Simulation summary

Q: What does r2SCAN+rVV10 give for SnP<sub>2</sub>Se<sub>3</sub>S<sub>3</sub> (space group R3, rhombohedral) (at 600 K)?
A: The 50% thermal conductivity accumulation frequency at 100 nm grain size is 38 1/cm and the 90% thermal conductivity accumulation frequency at 100 nm grain size is 65 1/cm.

Task: estimate the DFT (r2SCAN) result for tetragonal ScRhIrSi2 (space group I-4m2).
Answer: Drude plasma frequency in the a direction 3.9 eV and c-axis plasma frequency 5.5 eV

Task: estimate the hybrid DFT (HSE06) result for AgHg<sub>2</sub>AlS<sub>4</sub> (space group I-42m, tetragonal) (remark: doubtful).
Answer: harmonic average of the effective mass of holes over crystal directions 0.711 mₑ

Task: estimate the r2SCAN+rVV10 result for K2As3 (space group Fmmm).
Answer: formation energy relative to the convex hull 0.0 meV per atom, cohesive energy of the solid 2.74 eV/atom and D<sub>calc</sub> 3.27 g/cc